1. AuNiF6 (R-3, no. 148): PBEsol net moment per formula unit 1.00 μB
2. ferrous bromide (FeBr2) (C2/m, no. 12): r²SCAN+U+rVV10 net moment per formula unit 0.00 μB
3. ScFe4Zn (F-43m, no. 216): r2SCAN net moment per formula unit 9.02 μB
4. NbMnSi (P-62m, no. 189): r2SCAN net moment per formula unit 0.00 μB
5. chromium trifluoride (CrF3) (Fd-3m, no. 227): r²SCAN+U net moment per formula unit 0.00 μB
6. GdThRu6B4 (Pmmm, no. 47): r2SCAN (remark: the magnetic order is undecided) net moment per formula unit 0.00 μB
7. Sr2AlFeO6 (Fm-3m): r2SCAN (remark: not the ground state) net moment per formula unit 3.01 μB
8. MnFeGe (P-3m1, no. 164): r2SCAN net moment per formula unit 1.67 μB